Computed values

Formula; Space group; Case; Method; Remark; Result
monoclinic Rb2Tm2NpS6; C2/m; -; r2SCAN+rVV10; -; "EFG tensor eigenvalue V_zz for Rb -5.85 ×10²¹ V/m²; quadrupole asymmetry parameter for rubidium 0.04; Rb quadrupolar coupling constant C_Q (absolute value) 18.9 MHz; highest nuclear quadrupole resonance frequency of rubidium 9.45 MHz"
HfNiAs2; P-3m1; -; r2SCAN+rVV10; -; magnetic moment per atom 0.00 μB per atom
tetragonal ScIrAl5; P4/mmm; -; r2SCAN meta-GGA; metallic, and in good metals electrons carry most of the heat; "Pugh's ratio B/G 1.54; longitudinal wave speed c_L 6.41 km s⁻¹; v_t 3.78 km s⁻¹; average sound velocity 4.19 km s⁻¹; θ_D 485 K; κ_ph,min 1.2 W m⁻¹ K⁻¹"
rhombohedral CaRh4O8; R-3m; -; r2SCAN meta-GGA; metallic, and in good metals electrons carry most of the heat; "Pugh's ratio B/G 1.74; longitudinal wave speed c_L 5.43 km s⁻¹; v_t 3.10 km s⁻¹; average sound velocity 3.44 km s⁻¹; θ_D 434 K; κ_ph,min 1.2 W m⁻¹ K⁻¹"
Hg3PbS2Se2; Cmm2; -; DFT (PBEsol); -; volume 28.4 Å3/atom
triclinic Sr4CoMn2O9; P1; -; r2SCAN+U; -; "electron effective mass m_n* (density of states) 11 m0; effective density of states in the conduction band at 300 K 9.5e+20 cm^-3; CB1–CB2 separation within the CBM spin channel 0.00 eV; energy distance to the bottom of the conduction band of opposite spin 0.00 eV; m_h* 7.9 m0; m_h* (DOS) 7.2 m0"
orthorhombic HfWSi; Pnma; -; r2SCAN meta-GGA; -; "free-carrier plasma frequency 3.26 eV; square root of the mean-square Fermi velocity 4.25 ×10⁵ m/s; ρλ 21.1 ×10⁻¹⁶ Ω m²; ω_p,min 2.73 eV; Drude plasma energy (maximum over directions) 3.69 eV; electrical resistivity times electron mean free path (ρ·λ) for transport along the best axis 16.7 ×10⁻¹⁶ Ω m²"
monoclinic K2ZnI4; P2_1; -; r2SCAN+rVV10; -; "EFG tensor eigenvalue V_zz for Zn 0.58 ×10²¹ V/m²; quadrupole asymmetry parameter for zinc 0.70; Zn quadrupolar coupling constant C_Q (absolute value) 1.71 MHz; highest nuclear quadrupole resonance frequency of zinc 0.475 MHz"
rhombohedral CsSrF3; R-3c; -; DFT (PBEsol); without LO-TO splitting; highest Γ-point phonon frequency 419 1/cm
cubic ZrPtSn; F-43m; (100) facet, Pt termination above ZrSn, from the bulk band edges; HSE06 hybrid DFT; -; surface IP 5.03 eV
Zr4InGa; I422; -; DFT (PBEsol); -; volume 21.0 Å3/atom
monoclinic Ta5Mo3; C2/m; (010) facet, 4.8 Å film; DFT (PBEsol); -; electron work function 3.73 eV
monoclinic C6H11NO; C2/c; -; HSE06 hybrid DFT; -; "calculated minimum vertical gap between the valence and conduction bands 6.08 eV; calculated energy gap including spin-orbit interaction 6.06 eV"
orthorhombic TiTa3Si2; Fmm2; +1% biaxial strain in the (001) plane; PET-OMat-S (machine-learned potential); without LO-TO splitting; highest Γ-point phonon frequency 402 1/cm
H2Te; P21/m; -; r2SCAN+rVV10; -; "H 1s partial density of states at the Fermi level per eV per H atom 0.001; Te 5s partial density of states at the Fermi level per eV per Te atom 0.026; Te 5p partial density of states at the Fermi level per eV per Te atom 0.37"
orthorhombic NiPaSn2S5; Cmc2_1; -; r2SCAN+rVV10; -; "calculated minimum vertical gap between the valence and conduction bands 0.30 eV; calculated energy gap including spin-orbit interaction 0.27 eV"